We ran HSE06 hybrid DFT on Ag1 Cu1 Pd1 Se4 [Imma] (remark: doubtful: it includes the strain energy of another functional's geometry) and found that its E_f is -0.13 eV atom⁻¹.

We ran DFT-LDA on magnesium boronitride [P4/mmm] and found that its E_f is -1.06 eV atom⁻¹.